Simulation summary

compound	symmetry	system	functional	remark	result	experiment
Ba₄AsS₂	Cmcm, no. 63	-	r2SCAN+rVV10	-	energy of formation -1.83 eV/atom	-
cubic SrTl(110)/orthorhombic perovskite sodium magnesium fluoride (010)	-	-	r2SCAN+rVV10	-	shortest distance across 2.44 Å; interface dipole 0.790 eV	-
TaPd₂Zn	P4/mmm, no. 123	-	PBEsol	-	bulk modulus 194 GPa	-
SrCrHO2	P4/mmm	-	r2SCAN	-	electron density of states mass 2.7 m_e; effective density of conduction states at 300 K 1.1e+20 per cm³; distance to the next conduction band of its spin 1.36 eV; hole mass 2.9 m_e; hole density of states mass 7.0 m_e; effective density of valence states at 300 K 4.6e+20 per cm³	-
YPt4GaAl2	R-3m	-	r2SCAN	-	elastic constant (C11) 268 GPa; elastic constant (C12) 130 GPa; elastic constant (C13) 107 GPa; elastic constant (C33) 165 GPa; elastic constant (C44) 68.3 GPa; elastic constant (C14) 1.9 GPa	-
Pd₃Ni₃Ge₂Si	P6̄2m, no. 189	-	HSE06	doubtful: it includes the strain energy of another functional's geometry	energy of formation -0.63 eV/atom	-
Ba₂Pd₅B₄	C2/m, no. 12	point defect S_B (9-fold site), 1/12 substitution	HSE06	-	density of states within about 0.4 eV of the Fermi level 0.206 states/eV per atom	-
Y₃Ir₃Al	Cmcm, no. 63	-	r2SCAN	-	nearest neighbours (Ir–Al) 2.53 Å; nearest neighbours (Ir–Ir) 2.67 Å; nearest neighbours (Y–Ir) 2.93 Å	-
PbB₂Se₄	I422, no. 97	-	rMS-RPBEl	-	volume 23.0 Å³/atom	-
Cs₂AgVCl₆	C2/m, no. 12	-	r2SCAN+U+rVV10	-	theoretical least direct gap 1.25 eV	-
CuSi2P3	Cc	-	r2SCAN	-	field gradient Vzz (Cu) -1.80 ×10²¹ V/m²; field gradient's asymmetry (Cu) 0.96; quadrupole coupling size (Cu) 9.57 MHz; highest NQR line (Cu) 5.46 MHz	-
molybdenum monocarbide	P6₃/mmc, no. 194	-	HSE06	-	theoretical band gap 0.00 eV	MoC (NaCl type, Fm-3m): band gap = 0 eV (a metal, no gap)